Computed values

NaHAt (P-1, #2) by r2SCAN+rVV10 -> hull distance 52 meV per atom, density 4.37 g/cm^3, spin-orbit-corrected formation energy per atom -0.713 eV per atom
Ni3B2 (Immm), +2% uniaxial strain along [001] by r2SCAN+rVV10 -> average DOS within approximately ±0.2 eV of the Fermi level 0.340 states/eV per atom
Cs3Rb2UO6 (C2/m, #12) by r2SCAN -> net magnetization 0.1 μB/atom
AgAuZn3 (Cmcm, #63) by r2SCAN -> unscreened Drude plasma energy 6.21 eV, smallest principal Drude plasma energy ħω_p 5.56 eV, lowest plasmon energy 8.47 eV, plasmonic FOM (−Re ε/Im ε) at 633 nm 0.92, solar absorptance α_s (opaque) 24 %, T_vis of a 10 nm film 19 %